Calculated properties

Crystal  Symmetry  Functional  Result
tetragonal Co$_{4}$Ga$_{3}$Sc  P4/mmm  r2SCAN meta-GGA  worst-axis resistivity scaling figure of merit ρ$_{0}$ × λ 39.9 ×10⁻¹⁶ Ω m²
MgRuGa2  Cmcm  r2SCAN meta-GGA  worst-axis resistivity scaling figure of merit ρ$_{0}$ × λ 47.5 ×10⁻¹⁶ Ω m²
orthorhombic FeNbV  Imma  r2SCAN meta-GGA  worst-axis resistivity scaling figure of merit ρ$_{0}$ × λ 13.0 ×10⁻¹⁶ Ω m²; spin polarisation of the current -27 %
β-HNiZr  Cmcm  r2SCAN meta-GGA  worst-axis resistivity scaling figure of merit ρ$_{0}$ × λ 32.1 ×10⁻¹⁶ Ω m²
tetragonal AsCu$_{2}$La$_{2}$O$_{2}$Te  P4mm  r2SCAN meta-GGA  worst-axis resistivity scaling figure of merit ρ$_{0}$ × λ 816 ×10⁻¹⁶ Ω m²
monoclinic AuBa$_{3}$In$_{3}$  C2/m  r2SCAN meta-GGA  worst-axis resistivity scaling figure of merit ρ$_{0}$ × λ 103 ×10⁻¹⁶ Ω m²
hexagonal CuGeTm  P6$_{3}$/mmc  r2SCAN meta-GGA  worst-axis resistivity scaling figure of merit ρ$_{0}$ × λ 76.1 ×10⁻¹⁶ Ω m²
orthorhombic P$_{2}$Rh$_{5}$Y  Immm  r2SCAN meta-GGA  worst-axis resistivity scaling figure of merit ρ$_{0}$ × λ 17.2 ×10⁻¹⁶ Ω m²